formula; symmetry; experiment; functional; electronic heat capacity coefficient γ [mJ/(mol K²)]
bismuth cuprate (Bi2CuO4); #139; -; PBEsol+DMFT; 4.795
nickel sulphide (NiS); #225; NiS (NiAs type, P63/mmc): Sommerfeld coefficient = 6 mJ/(mol K²) (approximate, metallic high-temperature or high-pressure phase); PBEsol+DMFT; 4.292